Computed values

Within r2SCAN meta-GGA, Sr2Ir3CuAs4 [P-4m2] is found to have a field gradient Vzz (Sr) of -1.31 ×10²¹ V/m², a field gradient's asymmetry (Sr) of 0.47, a quadrupole coupling size (Sr) of 9.69 MHz, a highest NQR line (Sr) of 1.59 MHz, a field gradient Vzz (Cu) of 1.75 ×10²¹ V/m² and a field gradient's asymmetry (Cu) of 0.00.
CsOsHCl₆ [P1̄, triclinic] was studied in r²SCAN+rVV10 shifted to the HSE06 gap, where its calculated onset above band gap equals 0.08 eV, its onset of direct absorption at 10 per μm equals 2.42 eV, its direct absorption at 589 nm equals 0.0055 per μm and its efficiency of an ideal solar cell 0.5 μm thick by direct absorption equals 18.8 %.
Within r²SCAN+U, NiMoO4·H2O [C2/c] is found to have a quadrupole coupling size (Mo) of 1.66 MHz, a highest NQR line (Mo) of 0.440 MHz, a field gradient Vzz (H) of 3.26 ×10²¹ V/m², a field gradient's asymmetry (H) of 0.09, a quadrupole coupling size (H) of 0.225 MHz and a highest NQR line (H) of 0.174 MHz.
V₂CrRh [P4/mmm, tetragonal] was studied in r²SCAN + spin-orbit coupling, where its magnetic anisotropy constant equals 0.21 MJ/m³, its magnetic anisotropy energy equals 0.024 meV per magnetic atom, its magnetic anisotropy field equals 2.3 T, its magnetic hardness parameter equals 2.19, its bound on the energy product equals 11 kJ/m³ and its spin magnetisation equals 0.24 T.
Sc5Ir4Sn [P4/mmm] was studied in r2SCAN meta-GGA, where its elastic constant (C11) equals 262 GPa, its elastic constant (C12) equals 69.3 GPa, its elastic constant (C13) equals 81.2 GPa, its elastic constant (C33) equals 203 GPa, its elastic constant (C44) equals 45.9 GPa and its elastic constant (C66) equals 60.0 GPa.
Within r²SCAN+U, K2Ni3F8 [P21/c] is found to have a shear modulus of 21 GPa and a Young's modulus of 56 GPa.
K₁₀Se₄S [I4/m, tetragonal] was studied in r²SCAN+rVV10, where its distance to the next valence band equals 0.00 eV.
FeS₂O₆ [P1̄, triclinic] was studied in r²SCAN+U, where its volume equals 14.4 Å³ per atom.
ZnScRhO₄ [Imma, orthorhombic] was studied in r2SCAN meta-GGA, where its bulk over shear modulus equals 2.99, its longitudinal sound speed equals 6.69 km/s, its transverse sound speed equals 3.22 km/s, its mean sound speed equals 3.62 km/s, its Debye temperature equals 480 K and its minimum lattice thermal conductivity equals 1.4 W/(m K).
Within HSE06 hybrid DFT, Zr₂Ir₃CuSi₄ [P4̄m2, tetragonal] is found to have a calculated band gap of 0.00 eV.
Ni substituting for Si in CaRhSi [P4/nmm] (1 in 8) was studied in r²SCAN+rVV10, where its density of states within about 0.4 eV of the Fermi level equals 0.445 states/eV per atom.
Within r2SCAN meta-GGA, Ba₃LaCd₄ [P4/mmm, tetragonal] is found to have a mean Bader charge (Ba) of 1.07 e, a mean Bader charge (La) of 1.18 e and a mean Bader charge (Cd) of -1.10 e.